Calculated properties

crystal  symmetry  functional  result
cubic AgPd2Se4  No. 227  DFT (r2SCAN)  interband ε_2 at 0.5 eV 40; interband ε_2 at 0.75 eV 12; interband ε_2 at 1 eV 16; interband ε_2 at 1.25 eV 23; interband ε_2 at 1.5 eV 21; interband ε_2 at 2 eV 18
CsCl-type TiCu  -  DFT (r2SCAN)  interband ε_2 at 0.5 eV 80; interband ε_2 at 0.75 eV 52; interband ε_2 at 1 eV 24; interband ε_2 at 1.25 eV 15; interband ε_2 at 1.5 eV 11; interband ε_2 at 2 eV 14
tetragonal SrNiC  No. 129  r²SCAN+rVV10  interband ε_2 at 0.5 eV 25; interband ε_2 at 0.75 eV 22; interband ε_2 at 1 eV 23; interband ε_2 at 1.25 eV 25; interband ε_2 at 1.5 eV 20; interband ε_2 at 2 eV 7.2
orthorhombic BaPt5Sn3  No. 63  DFT (r2SCAN)  interband ε_2 at 0.5 eV 70; interband ε_2 at 0.75 eV 52; interband ε_2 at 1 eV 35; interband ε_2 at 1.25 eV 27; interband ε_2 at 1.5 eV 23; interband ε_2 at 2 eV 16
hexagonal Hf6CoSn2  No. 189  DFT (r2SCAN)  interband ε_2 at 3 eV 12; interband ε_2 at 5 eV 10
rhombohedral CaHfZn17  No. 160  DFT (r2SCAN)  interband ε_2 at 0.5 eV 125; interband ε_2 at 0.75 eV 78; interband ε_2 at 1 eV 52; interband ε_2 at 1.25 eV 34; interband ε_2 at 1.5 eV 33; interband ε_2 at 2 eV 28
GaBi  P21/m  r²SCAN+rVV10  interband ε_2 at 3 eV 8.6; interband ε_2 at 5 eV 3.3
rhombohedral Sc3Ge2  No. 148  DFT (r2SCAN)  interband ε_2 at 0.5 eV 38; interband ε_2 at 0.75 eV 25; interband ε_2 at 1 eV 25; interband ε_2 at 1.25 eV 19; interband ε_2 at 1.5 eV 23; interband ε_2 at 2 eV 18
tetragonal Zr3Co2Ru  No. 123  DFT (r2SCAN)  interband ε_2 at 0.5 eV 46; interband ε_2 at 0.75 eV 25; interband ε_2 at 1 eV 21; interband ε_2 at 1.25 eV 19; interband ε_2 at 1.5 eV 18; interband ε_2 at 2 eV 19
Cu5Zn3  Cmmm  DFT (r2SCAN)  interband ε_2 at 0.5 eV 21; interband ε_2 at 0.75 eV 6.4; interband ε_2 at 1 eV 3.3; interband ε_2 at 1.25 eV 2.0; interband ε_2 at 1.5 eV 1.4; interband ε_2 at 2 eV 1.2
EuAg2  Imma  DFT (r2SCAN)  interband ε_2 at 3 eV 5.6; interband ε_2 at 5 eV 4.1